First-principles data

formula	space group	functional	result
rhombohedral Fe3SbP6O24	No. 146	r²SCAN+U	cell volume (hexagonal axes, Z = 3) 1348 Å³
rhombohedral tin molybdenum oxide (SnMoO3)	No. 160	r²SCAN+rVV10	cell volume (hexagonal axes) 849.6 Å³; number of atoms in the cell 60
orthorhombic NbTaAs2O10	No. 38	hybrid DFT (HSE06)	cell volume 411.6 Å³; number of atoms in the cell 28
trigonal Zr2PtS3Se3	No. 156	r²SCAN+rVV10	cell volume (Z = 1) 205.2 Å³; volume per atom 22.80 Å³
tetragonal intermetallic PtCu5	No. 123	PET-OMAD-S (machine-learned potential)	cell volume (Z = 1) 72.07 Å³
FeCoAl	I4mm	WC	cell volume (Z = 2) 69.07 Å³
rhombohedral SrBa2TeO6	No. 148	DFT-PBEsol	cell volume (hexagonal axes) 471.5 Å³; number of atoms in the cell 30
rhombohedral copper hafnium oxide (Cu4Hf3O8)	No. 166	DFT (r2SCAN)	cell volume (hexagonal axes, Z = 3) 626.0 Å³
trigonal lanthanum lutetium oxide (LaLuO3)	No. 156	PBE+D3(BJ)	cell volume (Z = 1) 72.99 Å³
monoclinic SnZnCu2TeSe3	No. 8	HSEsol	cell volume (16 atoms) 381.6 Å³; volume per atom 23.85 Å³
SbO2	Fm-3m	DFT-PBE	cell volume 155.6 Å³; number of atoms in the cell 12
rhombohedral intermetallic CaCu2Al	No. 166	SevenNet-l3i5 (machine-learned potential)	cell volume (hexagonal axes) 235.4 Å³; number of formula units Z 3